Crystal & Symmetry & Case & Method & Remark & Lowest stable charge state q$_{min}$ [e] \\
\hline
wurtzite GaN & P6$_3$mc & $\mathrm{Fe_{Ga}}$–$\mathrm{F_{i}}$ center & HSE06 & Fe_Ga–F_i can rearrange into a lower defect; shallow levels aren't counted & -1 \\
HfZrO$_4$ & Pc & $\mathrm{La_{Zr}}$–$\mathrm{Ta_{Hf}}$ center, long-range-ordered alloy & HSE06 & some electrons of La_Zr–Ta_Hf(-4) may be the host's own; shallow levels aren't counted & -4 \\
CaF$_2$ & Fm$\bar{3}$m & $\mathrm{La_{Ca}}$–$\mathrm{Na_{Ca}}$ center & HSE06 & the host may rearrange around La_Ca–Na_Ca(-2); shallow levels aren't counted & -2 \\
diamond cubic Si & Fd-3m & Sb on Si's site next to interstitial Si & HSE06 & the host may rearrange around Sb_Si–Si_i(-1); shallow levels aren't counted & -1 \\
HfSiO$_4$ & I4$_1$/amd & $\mathrm{P_{Si}}$–$\mathrm{H_{i}}$ center & HSE06 & the host may rearrange around P_Si–H_i(-6); some electrons of P_Si–H_i(-6) may be the host's own; P_Si–H_i(-6) may not be converged; shallow levels aren't counted & -6 \\
α-Al$_2$O$_3$ & - & $\mathrm{Cl_{O}}$–$\mathrm{Zr_{Al}}$ center & HSE06 & some electrons of Cl_O–Zr_Al(-3) may be the host's own; shallow levels aren't counted & -3 \\
wurtzite ZnO & P63mc & N on O's site next to a vacancy of Zn & HSE06 & N_O–v_Zn can rearrange into a lower defect; shallow levels aren't counted & -2 \\
zircon (ZrSiO$_4$) & - & $\mathrm{P_{Si}}$ & HSE06 & some electrons of P_Si(-3) may be the host's own; shallow levels aren't counted & -3 \\
hexagonal La2O3 & P-3m1 & Ge on La's site next to Si on La's site & HSE06 & some electrons of Ge_La–Si_La(-4) may be the host's own; Ge_La–Si_La(-4) may not be converged; the host may rearrange around Ge_La–Si_La(-4); shallow levels aren't counted & -4 \\
low quartz (SiO$_2$) & - & $\mathrm{C_{Si}}$–$\mathrm{C_{Si}}$ center & HSE06 & the host may rearrange around C_Si–C_Si(-2); some electrons of C_Si–C_Si(-2) may be the host's own; shallow levels aren't counted & -2 \\
monoclinic HfO$_2$ & - & $\mathrm{In_{Hf}}$–$\mathrm{Sn_{Hf}}$ center & HSE06 & shallow levels aren't counted & -3 \\
monoclinic ZrO$_2$ & - & $\mathrm{Al_{Zr}}$–$\mathrm{Al_{Zr}}$ center & HSE06 & shallow levels aren't counted & -2 \\